Computed values

| crystal | space group | case | theory | remark | result |
|---|---|---|---|---|---|
| MgZn4O5 (magnesium zinc oxide) | No. 12 | - | MACE-MPA-0 (machine-learned potential) | - | Voigt–Reuss–Hill shear modulus 71.22 GPa; Young's modulus (Voigt–Reuss–Hill average) 188.0 GPa; polycrystalline Poisson's ratio ν (Hill average) 0.320; longitudinal wave velocity of the polycrystalline aggregate 6.681 km/s; polycrystalline shear wave velocity 3.438 km/s; Θ_D (elastic) 530.6 K |
| (100)-oriented CaTeO3 surface | No. 4 | - | r2SCAN | - | E_vac − E_VBM 6.02 eV |
| BaS2F10 | C2/c | - | r2SCAN+rVV10 | - | average Bader volume of Ba 23.4 Å³; average Bader volume of S 10.3 Å³; average Bader volume of F 13.8 Å³ |
| intermetallic V2Ni9Zn | No. 123 | - | r2SCAN | - | absorptive part of the interband relative permittivity at 0.5 eV 43; absorptive part of the interband relative permittivity at 0.75 eV 71; absorptive part of the interband relative permittivity at 1 eV 69; absorptive part of the interband relative permittivity at 1.25 eV 61; absorptive part of the interband relative permittivity at 1.5 eV 63; absorptive part of the interband relative permittivity at 2 eV 42 |
| Ca3InO (calcium indium oxide) | No. 221 | - | r2SCAN | doubtful: two programs disagree under PBEsol | bulk resistivity at room temperature 74.1 μΩ-cm |
| SrPd2As2 (strontium palladium arsenide) | No. 129 | - | r2SCAN | - | resistivity × MFP, worst axis 53.3 ×10⁻¹⁶ Ω m² |
| Zn2CrSe4 (zinc chromium selenide) | No. 111 | - | HSE06 | - | maximum site-projected spin moment 2.505 μ_B |
| Y2OS2 | No. 14 | - | r2SCAN | - | 44 component of the elastic stiffness tensor in Voigt notation 51.2 GPa; 55 component of the elastic stiffness tensor in Voigt notation 40.1 GPa; 66 component of the elastic stiffness tensor in Voigt notation 58.4 GPa; 15 component of the elastic stiffness tensor in Voigt notation -12.5 GPa; 25 component of the elastic stiffness tensor in Voigt notation -2.0 GPa; 35 component of the elastic stiffness tensor in Voigt notation -6.7 GPa |
| Sc2AsSb | P63/mmc | - | MACE-MPA-0 (machine-learned potential) | - | Voigt–Reuss–Hill shear modulus 47.06 GPa; Young's modulus (Voigt–Reuss–Hill average) 116.0 GPa; stiffness matrix element C11 116.9 GPa; stiffness matrix element C12 35.04 GPa; stiffness matrix element C13 54.92 GPa; stiffness matrix element C33 130.7 GPa |
| Fe38O39 (iron oxide) | No. 2 | - | r2SCAN+U | - | electron DOS mass m_de 15 m₀; conduction-band effective DOS at 300 K 1.5e+21 per cm³; energy separation to the next conduction band of the same spin 0.00 eV; m_dh* 13 m₀; effective valence band density of states (300 K) 1.1e+21 per cm³; splitting between the top valence band and the next same-spin band 0.26 eV |
| Rb2Cr2O7 (rubidium chromium oxide) | No. 15 | n-type carriers | HSE06 + spin-orbit coupling | The electrons are so heavy that they may hop rather than move in bands, which the calculation assumes | thermopower at 600 K for a doping level of 1e+18 cm⁻³ -828 μV K⁻¹; thermopower at 600 K for a doping level of 1e+19 cm⁻³ -630 μV K⁻¹; thermopower at 600 K for a doping level of 1e+20 cm⁻³ -431 μV K⁻¹; thermopower at 600 K for a doping level of 1e+21 cm⁻³ -232 μV K⁻¹ |
| YAlO3 | Pnma | electrons | HSE06 + spin-orbit coupling | - | thermopower at 600 K for a doping level of 1e+18 cm⁻³ -701 μV K⁻¹; thermopower at 600 K for a doping level of 1e+19 cm⁻³ -502 μV K⁻¹; thermopower at 600 K for a doping level of 1e+20 cm⁻³ -305 μV K⁻¹; thermopower at 600 K for a doping level of 1e+21 cm⁻³ -126 μV K⁻¹ |
| ThP(100) deposited on TeO2(101) | - | - | r2SCAN+rVV10 | this method failed a lab check: work of separation | ideal work of separation (W_sep) 2.20 J/m² |
| intermetallic Ta4NbRh | No. 65 | - | r2SCAN | - | average Bader volume of Ta 16.7 Å³; average Bader volume of Nb 16.2 Å³; average Bader volume of Rh 19.9 Å³ |
| intermetallic NiPt12Cu6 | No. 148 | - | r2SCAN | - | resistivity × MFP, worst axis 18.5 ×10⁻¹⁶ Ω m²; spin polarization of the current 1 % |
| intermetallic Nb4VRh5 | No. 123 | biaxially strained by -1.5% in the (001) plane | PBEsol | - | V/N 14.7 Å^3/atom |
| C14H20Co3N22O10 | No. 2 | - | r2SCAN+rVV10 | - | splitting between the top valence band and the next same-spin band 0.10 eV; energy separation between the spin-up and spin-down valence-band maxima 0.19 eV |
| intermetallic Fe3Co5 | No. 65 | - | r2SCAN + spin-orbit coupling | - | magnetocrystalline anisotropy K 0.093 MJ/m³; MAE 0.0066 meV per magnetic atom; anisotropy field B_a 0.10 T; magnetic hardness parameter √(K/(μ₀M_s²)) 0.15; theoretical maximum energy product 178 kJ/m³; spin magnetization μ₀M 2.34 T |
| Na3Mg2US6 (sodium magnesium uranium sulfide) | No. 12 | - | r2SCAN | - | 44 component of the elastic stiffness tensor in Voigt notation 29.1 GPa; 55 component of the elastic stiffness tensor in Voigt notation 29.1 GPa; 66 component of the elastic stiffness tensor in Voigt notation 32.0 GPa; 15 component of the elastic stiffness tensor in Voigt notation -4.2 GPa; 25 component of the elastic stiffness tensor in Voigt notation 4.2 GPa; 35 component of the elastic stiffness tensor in Voigt notation 0.2 GPa |
| RbK2Na2As4 (rubidium potassium sodium arsenide) | No. 12 | - | r2SCAN+rVV10 | - | closest As–As contact distance 2.43 Å; nearest-neighbour Na–As distance 2.98 Å; nearest-neighbour K–As distance 3.36 Å; nearest-neighbour Rb–As distance 3.67 Å |
| HS2IO8 | No. 14 | - | r2SCAN+rVV10 | - | 11 component of the elastic stiffness tensor in Voigt notation 42.7 GPa; 12 component of the elastic stiffness tensor in Voigt notation 7.6 GPa; 13 component of the elastic stiffness tensor in Voigt notation 10.1 GPa; 22 component of the elastic stiffness tensor in Voigt notation 73.0 GPa; 23 component of the elastic stiffness tensor in Voigt notation 13.4 GPa; 33 component of the elastic stiffness tensor in Voigt notation 23.7 GPa |
| PdAgSn4 | P4/mmm | - | WC | - | D(E) averaged from about 0.2 eV below to about 0.2 eV above E_F 0.384 states/eV per atom |
| intermetallic VNi12Sn3 | No. 123 | - | r2SCAN | - | closest Ni–Ni contact distance 2.45 Å; nearest-neighbour V–Ni distance 2.45 Å; nearest-neighbour Ni–Sn distance 2.58 Å |
| K2Pd3S4 (potassium palladium sulfide) | No. 70 | - | r2SCAN | - | wavenumber of the most intense Raman band 359 cm⁻¹; percentage contribution of the strongest mode to the total integrated Raman intensity 48; absolute Raman scattering efficiency of the strongest line 2400 ×10⁻⁹ per cm per sr; summed Raman efficiency ΣS_i (all peaks) 4900 ×10⁻⁹ per cm per sr; ⟨ε_∞⟩ 6.28 |